We ran PBEsol on Ag4Sn2BiSb (space group F222) and found that its unit cell volume is 746.1 Å³ and its number of atoms in the cell is 32.
We ran r2SCAN+rVV10 on Zr2PTe2 (space group No. 166) and found that its unit cell volume (hexagonal axes) is 377.4 Å³ and its number of formula units Z is 3.
We ran r2SCAN on ZrCu2Al5 (space group No. 139) and found that its conventional cell volume is 240.3 Å³ and its number of formula units Z is 2.
When ferroelectric LiNbO3 is calculated with LDA, the cell volume (hexagonal axes) is 306.5 Å³, the number of formula units Z is 6 and the volume per atom is 10.22 Å³.
When Zr4Mo3Tc5 (space group No. 187) is calculated with r2SCAN, the volume of the conventional unit cell (12 atoms) is 209.9 Å³.
We ran TPSS on TiReSi (space group P-62m) and found that its cell volume is 128.2 Å³ and its number of formula units Z is 3.
We ran PBE on LaAl2B (space group No. 180) and found that its unit cell volume is 225.2 Å³ and its number of formula units Z is 3.
We ran PET-OMAD-S (machine-learned potential) on Cs2Ca2AsBi (space group No. 99) and found that its cell volume (6 atoms) is 237.6 Å³.
When ScBr2I (space group No. 12) is calculated with HSE06+D3, the cell volume V is 556.0 Å³ and the number of formula units Z is 4.
When Ca2PtPd (space group Fm-3m) is calculated with PET-OMat-S (machine-learned potential), the unit-cell volume is 346.5 Å³, the number of atoms in the cell is 16 and the volume per atom is 21.65 Å³.
We ran PBEsol on ZrSiO4 (space group I41/amd) and found that its volume of the unit cell is 262.2 Å³, its number of atoms in the cell is 24 and its volume per atom is 10.92 Å³.
When Y2Cu2B2CN (space group P4mm) is calculated with r2SCAN, the volume of the unit cell (8 atoms) is 97.60 Å³.
When HeLiBr (space group No. 186) is calculated with r2SCAN+rVV10, the conventional cell volume (6 atoms) is 109.7 Å³ and the volume per atom is 18.28 Å³.
When ScZrIn (space group No. 107) is calculated with PBEsol, the unit-cell volume (Z = 2) is 132.8 Å³.
When IrCoGeSi (space group No. 4) is calculated with MACE-MPA-0 (machine-learned potential), the conventional cell volume is 104.9 Å³ and the number of formula units Z is 2.
When BiAlS3 (space group No. 14) is calculated with r2SCAN+rVV10, the volume of the conventional unit cell is 472.6 Å³ and the number of atoms in the cell is 20.
We ran PBEsol+D3 on BaI2 (space group Pnma) and found that its unit-cell volume (12 atoms) is 481.5 Å³.
We ran PBEsol on Ge2BiSb3Te8 (space group No. 8) and found that its conventional cell volume is 821.8 Å³ and its number of formula units Z is 2.
We ran PET-OMat-S (machine-learned potential) on Cs2LiMnF6 (space group No. 225) and found that its unit cell volume (40 atoms) is 658.7 Å³ and its volume per atom is 16.47 Å³.
We ran rev-vdW-DF2 on ZnO (space group P4/nmm) and found that its conventional cell volume (Z = 2) is 55.10 Å³ and its volume per atom is 13.77 Å³.
We ran r2SCAN on Sc5Pt4Ge6 (space group No. 71) and found that its volume of the unit cell is 525.3 Å³ and its number of formula units Z is 2.
When CuHg2GaSe3S (space group No. 8) is calculated with PET-OMat-S (machine-learned potential), the volume of the conventional unit cell (Z = 2) is 407.7 Å³.
When Ti4RhAl7 (space group No. 47) is calculated with r2SCAN, the volume of the unit cell (Z = 1) is 185.4 Å³.
We ran PBEsol on ordered Ge0.125Si0.875 (space group No. 6) and found that its cell volume V (8 atoms) is 163.3 Å³.